| Crystal | Symmetry | Functional | Unit cell volume (20 atoms) [Å³] |
|---|---|---|---|
| AuSn3Sb | P21/c | PBEsol | 533.7 |